Task: estimate the r²SCAN result for Ba5Sn2O9 in C2.
Answer: net magnetic moment 0.00 μB/formula unit